{"formula": "LiEuYSe3", "sg": "C2/m", "xc": "DFT-r2SCAN", "energy above hull [meV/atom]": 16, "cohesive energy [eV/atom]": 4.65, "states at Fermi level [per eV per atom]": 0.19, "unenhanced Sommerfeld coefficient [mJ/(mol K²)]": 2.70, "density [g/cm³]": 5.39}
{"formula": "Rb3AgCu2Br8", "sg": "P-3m1", "xc": "r2SCAN+rVV10", "energy above hull [meV/atom]": 43, "cohesive energy [eV/atom]": 2.91, "states at Fermi level [per eV per atom]": 0.36, "unenhanced Sommerfeld coefficient [mJ/(mol K²)]": 11.9, "density [g/cm³]": 4.26}
{"formula": "CaScAu4Zn2", "sg": "R-3m", "xc": "DFT-r2SCAN", "energy above hull [meV/atom]": 86, "cohesive energy [eV/atom]": 3.43, "states at Fermi level [per eV per atom]": 0.44, "unenhanced Sommerfeld coefficient [mJ/(mol K²)]": 8.40, "density [g/cm³]": 10.96, "formation energy with spin-orbit coupling [eV/atom]": -0.596}
{"formula": "BaPd2GaSb", "sg": "P4/nmm", "xc": "DFT-r2SCAN", "energy above hull [meV/atom]": 90, "cohesive energy [eV/atom]": 3.92, "states at Fermi level [per eV per atom]": 0.56, "unenhanced Sommerfeld coefficient [mJ/(mol K²)]": 6.60, "density [g/cm³]": 7.84, "formation energy with spin-orbit coupling [eV/atom]": -0.790}
{"formula": "NbFe4In", "sg": "F-43m", "xc": "DFT-r2SCAN", "energy above hull [meV/atom]": 25, "cohesive energy [eV/atom]": 4.60, "states at Fermi level [per eV per atom]": 0.43, "unenhanced Sommerfeld coefficient [mJ/(mol K²)]": 6.12, "density [g/cm³]": 8.55}
{"formula": "NaAgRhF6", "sg": "P42nm", "xc": "DFT-r2SCAN", "energy above hull [meV/atom]": 0.0, "cohesive energy [eV/atom]": 3.59, "states at Fermi level [per eV per atom]": 0.34, "unenhanced Sommerfeld coefficient [mJ/(mol K²)]": 7.20, "density [g/cm³]": 4.57}
{"formula": "LaCo5P2", "sg": "Immm", "xc": "DFT-r2SCAN", "energy above hull [meV/atom]": 186, "cohesive energy [eV/atom]": 4.74, "states at Fermi level [per eV per atom]": 0.67, "unenhanced Sommerfeld coefficient [mJ/(mol K²)]": 12.72, "density [g/cm³]": 7.84}
{"formula": "ScHfCu4", "sg": "F-43m", "xc": "DFT-r2SCAN", "energy above hull [meV/atom]": 87, "cohesive energy [eV/atom]": 4.46, "states at Fermi level [per eV per atom]": 0.71, "unenhanced Sommerfeld coefficient [mJ/(mol K²)]": 10.02, "density [g/cm³]": 9.02, "formation energy with spin-orbit coupling [eV/atom]": -0.131}
{"formula": "Cu6AuGe2", "sg": "P-62m", "xc": "DFT-r2SCAN", "energy above hull [meV/atom]": 97, "cohesive energy [eV/atom]": 3.76, "states at Fermi level [per eV per atom]": 0.26, "unenhanced Sommerfeld coefficient [mJ/(mol K²)]": 5.58, "density [g/cm³]": 9.99, "formation energy with spin-orbit coupling [eV/atom]": 0.074}
{"formula": "Ta2VMn", "sg": "P4/mmm", "xc": "DFT-r2SCAN", "energy above hull [meV/atom]": 82, "cohesive energy [eV/atom]": 6.01, "states at Fermi level [per eV per atom]": 0.69, "unenhanced Sommerfeld coefficient [mJ/(mol K²)]": 6.48, "density [g/cm³]": 12.94, "formation energy with spin-orbit coupling [eV/atom]": -0.071}
{"formula": "Ra2CaOsO6", "sg": "Fm-3m", "xc": "DFT-r2SCAN", "energy above hull [meV/atom]": 0.0, "cohesive energy [eV/atom]": 5.49, "states at Fermi level [per eV per atom]": 0.53, "unenhanced Sommerfeld coefficient [mJ/(mol K²)]": 12.6, "density [g/cm³]": 8.53, "formation energy with spin-orbit coupling [eV/atom]": -2.478}
{"formula": "Ni2Pd3Au", "sg": "P4/mmm", "xc": "DFT-r2SCAN", "energy above hull [meV/atom]": 39, "cohesive energy [eV/atom]": 4.18, "states at Fermi level [per eV per atom]": 0.99, "unenhanced Sommerfeld coefficient [mJ/(mol K²)]": 13.98, "density [g/cm³]": 12.5, "formation energy with spin-orbit coupling [eV/atom]": -0.011}
{"formula": "V4Mo3Ru", "sg": "P4/mmm", "xc": "DFT-r2SCAN", "energy above hull [meV/atom]": 0.0, "cohesive energy [eV/atom]": 5.47, "states at Fermi level [per eV per atom]": 0.51, "unenhanced Sommerfeld coefficient [mJ/(mol K²)]": 9.52, "density [g/cm³]": 8.77}
{"formula": "Ni5GeTe2", "sg": "I4/mmm", "xc": "r2SCAN+rVV10", "energy above hull [meV/atom]": 0.0, "cohesive energy [eV/atom]": 4.46, "states at Fermi level [per eV per atom]": 0.49, "unenhanced Sommerfeld coefficient [mJ/(mol K²)]": 9.20, "density [g/cm³]": 8.10, "formation energy with spin-orbit coupling [eV/atom]": -0.251}
{"formula": "Ta3Nb3W2", "sg": "Pmmm", "xc": "DFT-r2SCAN", "energy above hull [meV/atom]": 26, "cohesive energy [eV/atom]": 7.42, "states at Fermi level [per eV per atom]": 1.07, "unenhanced Sommerfeld coefficient [mJ/(mol K²)]": 20.24, "density [g/cm³]": 14.22, "formation energy with spin-orbit coupling [eV/atom]": -0.028}
{"formula": "CaMg2Zn3", "sg": "P63/mmc", "xc": "DFT-r2SCAN", "energy above hull [meV/atom]": 64, "cohesive energy [eV/atom]": 1.80, "states at Fermi level [per eV per atom]": 0.38, "unenhanced Sommerfeld coefficient [mJ/(mol K²)]": 5.34, "density [g/cm³]": 3.95}
{"formula": "Co3Ir", "sg": "Pmm2", "xc": "DFT-r2SCAN", "energy above hull [meV/atom]": 31, "cohesive energy [eV/atom]": 5.29, "states at Fermi level [per eV per atom]": 0.87, "unenhanced Sommerfeld coefficient [mJ/(mol K²)]": 8.24, "density [g/cm³]": 12.98, "formation energy with spin-orbit coupling [eV/atom]": 0.025}
{"formula": "La5Al2As", "sg": "I4/mcm", "xc": "DFT-r2SCAN", "energy above hull [meV/atom]": 76, "cohesive energy [eV/atom]": 4.34, "states at Fermi level [per eV per atom]": 0.88, "unenhanced Sommerfeld coefficient [mJ/(mol K²)]": 16.64, "density [g/cm³]": 5.79}
{"formula": "Mg4PtZn", "sg": "F-43m", "xc": "DFT-r2SCAN", "energy above hull [meV/atom]": 39, "cohesive energy [eV/atom]": 2.75, "states at Fermi level [per eV per atom]": 0.35, "unenhanced Sommerfeld coefficient [mJ/(mol K²)]": 4.98, "density [g/cm³]": 5.26, "formation energy with spin-orbit coupling [eV/atom]": -0.402}
{"formula": "La2Pd4ZnGe3", "sg": "P-4m2", "xc": "DFT-r2SCAN", "energy above hull [meV/atom]": 14, "cohesive energy [eV/atom]": 4.60, "states at Fermi level [per eV per atom]": 0.52, "unenhanced Sommerfeld coefficient [mJ/(mol K²)]": 12.2, "density [g/cm³]": 8.46}
{"formula": "Y3Ir2Cu2Si4", "sg": "Immm", "xc": "DFT-r2SCAN", "energy above hull [meV/atom]": 0.0, "cohesive energy [eV/atom]": 5.76, "states at Fermi level [per eV per atom]": 0.48, "unenhanced Sommerfeld coefficient [mJ/(mol K²)]": 12.3, "density [g/cm³]": 7.64, "formation energy with spin-orbit coupling [eV/atom]": -0.929}
{"formula": "USb", "sg": "R-3m", "measured": "USb (Fm-3m): cohesive energy = 930 kJ/mol, or 4.82 eV per atom (heats of formation), formation enthalpy = -138.5 kJ/mol (298.15 K, direct reaction calorimetry); USb (NaCl type, Fm-3m): density = 9.98 g/cm³", "xc": "r2SCAN+rVV10", "energy above hull [meV/atom]": 0.0, "cohesive energy [eV/atom]": 5.06, "states at Fermi level [per eV per atom]": 0.29, "unenhanced Sommerfeld coefficient [mJ/(mol K²)]": 1.38, "density [g/cm³]": 9.64, "formation energy with spin-orbit coupling [eV/atom]": -0.644}
{"formula": "LaPd6Au5", "sg": "Immm", "xc": "DFT-r2SCAN", "energy above hull [meV/atom]": 36, "cohesive energy [eV/atom]": 4.16, "states at Fermi level [per eV per atom]": 0.24, "unenhanced Sommerfeld coefficient [mJ/(mol K²)]": 6.7, "density [g/cm³]": 14.11, "formation energy with spin-orbit coupling [eV/atom]": -0.354}
{"formula": "LaIrAl", "sg": "Pnma", "xc": "DFT-r2SCAN", "energy above hull [meV/atom]": 0.0, "cohesive energy [eV/atom]": 5.77, "states at Fermi level [per eV per atom]": 0.61, "unenhanced Sommerfeld coefficient [mJ/(mol K²)]": 4.32, "density [g/cm³]": 9.43, "formation energy with spin-orbit coupling [eV/atom]": -0.876}
{"formula": "Ag3Au12Sb", "sg": "P4/mmm", "xc": "DFT-r2SCAN", "energy above hull [meV/atom]": 40, "cohesive energy [eV/atom]": 3.27, "states at Fermi level [per eV per atom]": 0.26, "unenhanced Sommerfeld coefficient [mJ/(mol K²)]": 9.9, "density [g/cm³]": 16.24, "formation energy with spin-orbit coupling [eV/atom]": -0.005}
{"formula": "MgGa4Al3", "sg": "Pmma", "xc": "DFT-r2SCAN", "energy above hull [meV/atom]": 115, "cohesive energy [eV/atom]": 2.93, "states at Fermi level [per eV per atom]": 0.35, "unenhanced Sommerfeld coefficient [mJ/(mol K²)]": 6.56, "density [g/cm³]": 4.67}
{"formula": "NiMn2N2", "sg": "I4/mmm", "xc": "DFT-r2SCAN", "energy above hull [meV/atom]": 0.0, "cohesive energy [eV/atom]": 4.61, "states at Fermi level [per eV per atom]": 0.23, "unenhanced Sommerfeld coefficient [mJ/(mol K²)]": 2.70, "density [g/cm³]": 6.70}
{"formula": "ZrRu3Ga2", "sg": "P-3m1", "xc": "DFT-r2SCAN", "energy above hull [meV/atom]": 0.0, "cohesive energy [eV/atom]": 5.59, "states at Fermi level [per eV per atom]": 0.59, "unenhanced Sommerfeld coefficient [mJ/(mol K²)]": 8.40, "density [g/cm³]": 10.05}
{"formula": "shandite-type Ni3Sn2S2", "measured": "density = 6.97 g/cm³ (rhombohedral, calculated from X-ray cell)", "xc": "DFT-r2SCAN", "energy above hull [meV/atom]": 1, "cohesive energy [eV/atom]": 4.16, "states at Fermi level [per eV per atom]": 0.40, "unenhanced Sommerfeld coefficient [mJ/(mol K²)]": 6.65, "density [g/cm³]": 6.95, "formation energy with spin-orbit coupling [eV/atom]": -0.383}
{"formula": "Ca2Ni", "sg": "Cmcm", "xc": "DFT-r2SCAN", "energy above hull [meV/atom]": 39, "cohesive energy [eV/atom]": 2.99, "states at Fermi level [per eV per atom]": 0.60, "unenhanced Sommerfeld coefficient [mJ/(mol K²)]": 4.23, "density [g/cm³]": 2.71}
{"formula": "CoPdPt2", "sg": "P4/mmm", "xc": "DFT-r2SCAN", "energy above hull [meV/atom]": 0.0, "cohesive energy [eV/atom]": 5.18, "states at Fermi level [per eV per atom]": 0.81, "unenhanced Sommerfeld coefficient [mJ/(mol K²)]": 7.60, "density [g/cm³]": 16.23, "formation energy with spin-orbit coupling [eV/atom]": -0.123}
{"formula": "Ce6Mg23Ge", "sg": "Fm-3m", "xc": "DFT-r2SCAN", "energy above hull [meV/atom]": 0.0, "cohesive energy [eV/atom]": 2.38, "states at Fermi level [per eV per atom]": 0.69, "unenhanced Sommerfeld coefficient [mJ/(mol K²)]": 48.6, "density [g/cm³]": 3.15}